Computed values

| Formula | Space group | Case | Theory | Remark | Result |
|---|---|---|---|---|---|
| tetragonal YNiAl₆ | P4/mmm | - | r²SCAN | - | 11 component of the elastic stiffness tensor in Voigt notation 182 GPa; 12 component of the elastic stiffness tensor in Voigt notation 38.2 GPa; 13 component of the elastic stiffness tensor in Voigt notation 65.0 GPa; 33 component of the elastic stiffness tensor in Voigt notation 157 GPa; 44 component of the elastic stiffness tensor in Voigt notation 69.5 GPa; 66 component of the elastic stiffness tensor in Voigt notation 61.7 GPa |
| La3NiAl2O9 | P-3m1 | - | r²SCAN+U | - | imaginary part of the interband dielectric function at 0.5 eV 9.2; imaginary part of the interband dielectric function at 0.75 eV 0.46; imaginary part of the interband dielectric function at 1 eV 0.69; imaginary part of the interband dielectric function at 1.25 eV 4.1; imaginary part of the interband dielectric function at 1.5 eV 3.6; imaginary part of the interband dielectric function at 2 eV 1.2 |
| tetragonal TiNbN₂ | P4/mmm | v_Ti⁰, Ti-rich | r²SCAN | - | defect formation energy (no ionic relaxation) 2.67 eV; ΔM_net 0.0 μB |
| monoclinic Au₂In₂SeS₃ | C2 | - | r²SCAN+rVV10 | - | effective mass of holes at 12° to the c-axis 1.5 m₀; hole effective mass along the b axis 1.6 m₀; hole effective mass at 12° from the normal to the bc plane 2.5 m₀ |
| RbBiS2 | R-3m | - | r²SCAN+rVV10 | - | root-mean-square displacement of Rb along one axis at 298 K 0.131 Å; root-mean-square displacement of Bi along one axis at 298 K 0.113 Å; root-mean-square displacement of S along one axis at 298 K 0.111 Å |
| tetragonal Li₂MgSnSe₄ | I-4 | - | LDA | - | E_form -1.0 eV atom⁻¹ |
| orthorhombic Li₂CdCl₄ | Imma | - | r²SCAN shifted to the HSE06 gap | - | n∞ 1.73; ε∞ 3.00; 589 nm refractive index 1.76; long-wavelength Δn 0.016; optical birefringence at 589 nm 0.018; νd 43 |
| triclinic MnCr₃P₆Te₂O₂₄ | P1 | - | r²SCAN+U | - | Vzz at the Mn nucleus 8.34 ×10²¹ V/m²; EFG asymmetry parameter η at the Mn site 0.54; magnitude of CQ(Mn) 66.5 MHz; position of the highest-frequency peak in the manganese NQR spectrum 19.0 MHz |
| Ca5V3O12F | P-1 | - | r²SCAN + spin-orbit coupling | - | SOC-induced valence-band spin splitting 0.00 meV; k-linear spin-splitting coefficient of the valence band 0.00 eV Å; conduction-band spin splitting 0.00 meV; spin-splitting coefficient αCB 0.00 eV Å |
| PuVCl6 | C2/m | - | r²SCAN+U+rVV10 | - | site-resolved magnetic moment (Pu) 4.45 μB; site-resolved magnetic moment (V) 2.01 μB |
| La2YBiO4Te2 | Amm2 | -1% uniaxial strain along [010] | r²SCAN | doubtful: the result may have an error that comes from the set-up or the analysis | electron effective mass m* 1.19 m₀ |
| orthorhombic ZrNbSi | Pnma | - | r²SCAN | - | shear modulus of elasticity 92 GPa; elastic modulus 233 GPa |